DFT results

Task: estimate the HSE06 result for tetragonal Pt2AgCu5 in I4/mmm.
Answer: volume of the conventional unit cell 216.3 Å³ and number of formula units Z 2

Task: estimate the r²SCAN result for hexagonal Ti3RhAl3Sn2 in P-62m.
Answer: volume of the conventional unit cell 159.0 Å³ and number of atoms in the cell 9

Q: What does PBEsol give for monoclinic ScAlS2Se in P2/m?
A: The volume of the conventional unit cell (Z = 1) is 106.9 Å³.

Q: What does PBEsol give for tetragonal AuCu2Li in I-4m2?
A: The volume of the conventional unit cell is 103.2 Å³ and the number of atoms in the cell is 8.

Task: estimate the r²SCAN result for NiTlBi3 in P63/mmc.
Answer: volume of the conventional unit cell (Z = 2) 276.2 Å³

Q: What does PET-OMat-S (machine-learned potential) give for triclinic InB3AsPSb2 in P1?
A: The volume of the conventional unit cell (8 atoms) is 149.6 Å³.

Task: estimate the r²SCAN result for Li3Ho5S8 in R-3m.
Answer: volume of the conventional unit cell (hexagonal axes, 48 atoms) 961.9 Å³

Task: estimate the PBEsol result for Au2CuP in P4/mmm.
Answer: volume of the conventional unit cell (4 atoms) 60.40 Å³

Task: estimate the r²SCAN result for hexagonal CuMo3Se3 in P63/m.
Answer: volume of the conventional unit cell 301.7 Å³, number of atoms in the cell 14 and volume per atom 21.55 Å³

Q: What does r²SCAN give for monoclinic NiSbS3 in C2/m?
A: The volume of the conventional unit cell (Z = 4) is 412.4 Å³ and the volume per atom is 20.62 Å³.

Task: estimate the HISS+SOC result for Ti3Pd in Pm-3n.
Answer: volume of the conventional unit cell (8 atoms) 126.9 Å³

Task: estimate the r²SCAN result for rhombohedral ScZrMnCo3 in R3m.
Answer: volume of the conventional unit cell (hexagonal axes, Z = 3) 256.5 Å³

Q: What does PBEsol give for tetragonal Mn3P in I-4?
A: The volume of the conventional unit cell is 336.6 Å³ and the number of atoms in the cell is 32.

Task: estimate the r²SCAN result for tetragonal K4IrO5 in I4.
Answer: volume of the conventional unit cell 347.8 Å³ and number of formula units Z 2

Task: estimate the PET-OMat-S (machine-learned potential) result for ZrNbCN in R3m.
Answer: volume of the conventional unit cell (hexagonal axes) 142.5 Å³ and number of formula units Z 3

Task: estimate the vdW-DF2 result for tetragonal CaPt3P in P4mm.
Answer: volume of the conventional unit cell (5 atoms) 98.36 Å³

Q: What does rev-vdW-DF2 give for orthorhombic Mo2VReS8 in Imm2?
A: The volume of the conventional unit cell is 420.3 Å³ and the number of formula units Z is 2.

Task: estimate the PBEsol result for cubic La3GaN in Pm-3m.
Answer: volume of the conventional unit cell 124.8 Å³ and number of atoms in the cell 5

Q: What does r²SCAN give for Ca3Pd4Sn2 in C2/m?
A: The volume of the conventional unit cell is 407.9 Å³ and the number of atoms in the cell is 18.

Task: estimate the r²SCAN result for EuSi2 in P6/mmm.
Answer: volume of the conventional unit cell (Z = 1) 61.08 Å³ and volume per atom 20.36 Å³

Task: estimate the r²SCAN+SOC result for orthorhombic V6Pd2CuAu in Amm2.
Answer: volume of the conventional unit cell 276.1 Å³, number of atoms in the cell 20 and volume per atom 13.81 Å³

Q: What does r²SCAN give for tetragonal Be2SiS4 in I-4?
A: The volume of the conventional unit cell is 236.9 Å³ and the number of atoms in the cell is 14.

Q: What does optB88-vdW give for CsRbBrI in P4/mmm?
A: The volume of the conventional unit cell is 200.5 Å³, the number of atoms in the cell is 4 and the volume per atom is 50.13 Å³.

Q: What does r²SCANh give for cubic ceria?
A: The volume of the conventional unit cell is 158.7 Å³, the number of atoms in the cell is 12 and the volume per atom is 13.22 Å³.

Q: What does PBEsol give for cubic HfWSi in F-43m?
A: The volume of the conventional unit cell is 229.0 Å³ and the number of atoms in the cell is 12.

Task: estimate the PBE result for zinc-blende boron phosphide.
Answer: volume of the conventional unit cell 93.62 Å³ and number of formula units Z 4

Q: What does r²SCAN give for chalcopyrite MgSnAs2 in I-42d?
A: The volume of the conventional unit cell (Z = 4) is 441.9 Å³.

Task: estimate the PET-OMAD-S (machine-learned potential) result for tetragonal RbLiH2 in P4/mmm.
Answer: volume of the conventional unit cell 75.63 Å³ and number of atoms in the cell 4

Q: What does PET-MAD-S 1.6 (machine-learned potential) give for monoclinic In3AlP4 in Pm?
A: The volume of the conventional unit cell (8 atoms) is 194.6 Å³.

Task: estimate the LDA result for orthorhombic bismuth trifluoride (BiF3) in Cmcm.
Answer: volume of the conventional unit cell 206.8 Å³ and number of atoms in the cell 16

Q: What does PBEsol give for tetragonal LuScNb2Si2 in P4mm?
A: The volume of the conventional unit cell (6 atoms) is 111.8 Å³ and the volume per atom is 18.64 Å³.

Task: estimate the r²SCAN result for cubic tantalum (Ta) in Fd-3m.
Answer: volume of the conventional unit cell 445.7 Å³ and number of atoms in the cell 24